DFT results

tetragonal KLaNa13O20Si4Tc (I-4, #82), start: HSE06 | G0W0@HSE06 | minimum direct G0W0 band gap (HSE06 starting point): 4.28 eV | minimum direct gap minus fundamental gap (G0W0 on HSE06): 0.00 eV
trigonal Ga2Mg2Te5 (P-3m1, #164), start: HSE06 | G0W0@HSE06 | minimum direct G0W0 band gap (HSE06 starting point): 1.16 eV | minimum direct gap minus fundamental gap (G0W0 on HSE06): 0.00 eV